Calculated properties

## MgAl2SiN4 (space group I-42m, no. 121), temperature: 300, grain: 20
r2SCAN results
κ_L along the highest-κ direction at room temperature (r2SCAN, BTE): 125.85 W/mK
isotope-pure κ_ph at room temperature, averaged over directions (BTE, r2SCAN): 131.70 W/mK
proportion of heat-carrying phonon scattering due to four-phonon interactions in an r2SCAN BTE calculation at room temperature: 1.8 %
mean free path above which phonons carry half of the heat at room temperature (Boltzmann transport, r²SCAN): 169.9 nm
lattice thermal conductivity along the a axis at room temperature from the Boltzmann transport equation with r2SCAN: 125.85 W/mK
phonon thermal conductivity along b at room temperature from r²SCAN Boltzmann transport calculations: 125.85 W/mK

## sulvanite-type copper tantalum telluride, temperature: 300
r2SCAN+rVV10 results
κ_L along the highest-κ direction at room temperature (r2SCAN, BTE): 5.05 W/mK
isotope-pure κ_ph at room temperature, averaged over directions (BTE, r2SCAN): 5.12 W/mK
proportion of heat-carrying phonon scattering due to four-phonon interactions in an r2SCAN BTE calculation at room temperature: 8.4 %
mean free path above which phonons carry half of the heat at room temperature (Boltzmann transport, r²SCAN): 84.4 nm
lattice thermal conductivity along the a axis at room temperature from the Boltzmann transport equation with r2SCAN: 5.05 W/mK
phonon thermal conductivity along b at room temperature from r²SCAN Boltzmann transport calculations: 5.05 W/mK